Simulation summary

orthorhombic CaSr11Sb9 (space group Iba2, No. 45) was studied in r2SCAN+rVV10, where its mean Sr Bader volume equals 21.7 Å^3, its mean Ca Bader volume equals 16.3 Å^3 and its mean Sb Bader volume equals 52.8 Å^3.

Within r²SCAN, Sr2AgAl3 (space group Cm) is found to have a mean Sr Bader volume of 20.3 Å^3, a mean Ag Bader volume of 31.3 Å^3 and a mean Al Bader volume of 26.6 Å^3.

monoclinic Ir2Rh6V (space group C2/m, No. 12) was studied in r²SCAN, where its mean V Bader volume equals 8.8 Å^3, its mean Rh Bader volume equals 13.9 Å^3 and its mean Ir Bader volume equals 15.7 Å^3.

rhombohedral Zn17Ca2 (space group R-3m, No. 166) was studied in r²SCAN, where its mean Ca Bader volume equals 13.9 Å^3 and its mean Zn Bader volume equals 16.0 Å^3.

trigonal UCrBiO6 (space group P-31c, No. 163) was studied in r2SCAN+U, where its mean Bi Bader volume equals 18.0 Å^3, its mean Cr Bader volume equals 7.8 Å^3, its mean U Bader volume equals 14.3 Å^3 and its mean O Bader volume equals 14.0 Å^3.

Within r²SCAN, tetragonal Cu4ZrY5 (space group P4/mmm, No. 123) is found to have a mean Y Bader volume of 17.5 Å^3, a mean Zr Bader volume of 34.2 Å^3 and a mean Cu Bader volume of 24.9 Å^3.

rhombohedral AlCu6Pd12 (space group R-3, No. 148) was studied in r²SCAN, where its mean Pd Bader volume equals 15.7 Å^3, its mean Cu Bader volume equals 11.4 Å^3 and its mean Al Bader volume equals 6.6 Å^3.

Within r²SCAN, tetragonal Fe3Ta2Y (space group P4/mmm, No. 123) is found to have a mean Y Bader volume of 15.7 Å^3, a mean Ta Bader volume of 14.8 Å^3 and a mean Fe Bader volume of 16.4 Å^3.

orthorhombic Cu2Ca3Si3 (space group Cmcm, No. 63) was studied in r²SCAN, where its mean Ca Bader volume equals 14.2 Å^3, its mean Cu Bader volume equals 20.1 Å^3 and its mean Si Bader volume equals 28.0 Å^3.

hexagonal Zn3Mg4 (space group P6_3/m, No. 176) was studied in r²SCAN, where its mean Mg Bader volume equals 7.9 Å^3 and its mean Zn Bader volume equals 31.7 Å^3.

Within r2SCAN+U, Ti5Nb2O14 (space group Cmmm) is found to have a mean Ti Bader volume of 7.3 Å^3, a mean Nb Bader volume of 9.0 Å^3 and a mean O Bader volume of 12.6 Å^3.

Within r²SCAN, rhombohedral Sn2HfMg (space group R-3m, No. 166) is found to have a mean Mg Bader volume of 7.7 Å^3, a mean Hf Bader volume of 19.1 Å^3 and a mean Sn Bader volume of 32.0 Å^3.

Within r2SCAN+rVV10, monoclinic C7H7ClCuN (space group P2_1/c, No. 14) is found to have a mean N Bader volume of 13.7 Å^3, a mean H Bader volume of 6.6 Å^3, a mean Cu Bader volume of 12.9 Å^3, a mean C Bader volume of 10.5 Å^3 and a mean Cl Bader volume of 30.6 Å^3.

Within r²SCAN, orthorhombic NbUKO6 (space group Pnma, No. 62) is found to have a mean K Bader volume of 19.0 Å^3, a mean U Bader volume of 14.3 Å^3, a mean Nb Bader volume of 9.0 Å^3 and a mean O Bader volume of 14.8 Å^3.

NbTe2 (space group P63/mmc) was studied in r2SCAN+rVV10, where its mean Nb Bader volume equals 15.7 Å^3 and its mean Te Bader volume equals 33.0 Å^3.

orthorhombic SnNi2Gd2 (space group Cmmm, No. 65) was studied in r²SCAN, where its mean Gd Bader volume equals 18.1 Å^3, its mean Ni Bader volume equals 17.9 Å^3 and its mean Sn Bader volume equals 30.9 Å^3.

monoclinic Ga2Tl2Te3 (space group C2/m, No. 12) was studied in r2SCAN+rVV10, where its mean Tl Bader volume equals 32.3 Å^3, its mean Ga Bader volume equals 19.8 Å^3 and its mean Te Bader volume equals 41.1 Å^3.

CsC6HO4Cl2·2H2O (space group P21/c) was studied in r2SCAN+rVV10, where its mean Cs Bader volume equals 35.4 Å^3, its mean H Bader volume equals 1.8 Å^3, its mean C Bader volume equals 7.3 Å^3, its mean O Bader volume equals 17.3 Å^3 and its mean Cl Bader volume equals 26.7 Å^3.

YCoIr2Ga4 (space group R-3m) was studied in r²SCAN, where its mean Y Bader volume equals 15.9 Å^3, its mean Co Bader volume equals 11.4 Å^3, its mean Ir Bader volume equals 22.6 Å^3 and its mean Ga Bader volume equals 13.9 Å^3.

Within r²SCAN, rhombohedral AlGa3Pt4 (space group R3, No. 146) is found to have a mean Pt Bader volume of 20.0 Å^3, a mean Ga Bader volume of 10.9 Å^3 and a mean Al Bader volume of 5.2 Å^3.

Zr2NiGeSi (space group C2/m) was studied in r²SCAN, where its mean Zr Bader volume equals 14.9 Å^3, its mean Ni Bader volume equals 14.4 Å^3, its mean Ge Bader volume equals 21.5 Å^3 and its mean Si Bader volume equals 16.3 Å^3.

Within r2SCAN+rVV10, tetragonal MgTl2GeSe4 (space group I-42m, No. 121) is found to have a mean Tl Bader volume of 27.3 Å^3, a mean Mg Bader volume of 6.9 Å^3, a mean Ge Bader volume of 15.3 Å^3 and a mean Se Bader volume of 33.8 Å^3.

Within r2SCAN+rVV10, triclinic C15H13Br2ClN2O3 (space group P-1, No. 2) is found to have a mean C Bader volume of 9.7 Å^3, a mean H Bader volume of 5.5 Å^3, a mean O Bader volume of 16.1 Å^3, a mean N Bader volume of 11.9 Å^3, a mean Br Bader volume of 37.3 Å^3 and a mean Cl Bader volume of 28.7 Å^3.

Within r²SCAN, trigonal Zn2Cu2Ca3P4 (space group P-3m1, No. 164) is found to have a mean Ca Bader volume of 13.2 Å^3, a mean Cu Bader volume of 16.0 Å^3, a mean Zn Bader volume of 14.0 Å^3 and a mean P Bader volume of 26.3 Å^3.